Simulation summary

SrCrF5 in #19; r2SCAN+U; G 20.6 GPa; Young's modulus 52.5 GPa; Poisson ratio 0.27; ρ_calc 4.20 g/cm3; modulus of hydrostatic compression 35.4 GPa; universal anisotropy factor AU 1.2
YPd3S4 in Pm-3n; r²SCAN; G 28.1 GPa; Young's modulus 78.1 GPa; Poisson ratio 0.39; ρ_calc 6.00 g/cm3; modulus of hydrostatic compression 116 GPa; universal anisotropy factor AU 0.41
Ti4O3N in Pm-3m; r²SCAN; G 110 GPa; Young's modulus 285 GPa; Poisson ratio 0.29; ρ_calc 5.44 g/cm3; modulus of hydrostatic compression 230 GPa; universal anisotropy factor AU 2.1
EuIrSi3 in #107; r²SCAN; G 65.4 GPa; Young's modulus 167 GPa; Poisson ratio 0.27; ρ_calc 8.09 g/cm3; modulus of hydrostatic compression 121 GPa; universal anisotropy factor AU 0.03
Sc2Ti3TaN6 in C2/m; r²SCAN; G 192 GPa; Young's modulus 468 GPa; Poisson ratio 0.22; ρ_calc 6.77 g/cm3; modulus of hydrostatic compression 276 GPa; universal anisotropy factor AU 0.09
Ba3Rh7Zn2 in #166; r²SCAN; G 36.2 GPa; Young's modulus 98.0 GPa; Poisson ratio 0.35; ρ_calc 9.18 g/cm3; modulus of hydrostatic compression 111 GPa; universal anisotropy factor AU 0.35
ZrTa2Fe3 in #123; r²SCAN; G 72.2 GPa; Young's modulus 191 GPa; Poisson ratio 0.32; ρ_calc 11.5 g/cm3; modulus of hydrostatic compression 181 GPa; universal anisotropy factor AU 0.40
La3RuSbSiO2Cl in #129; r2SCAN+rVV10; G 36 GPa; Young's modulus 95 GPa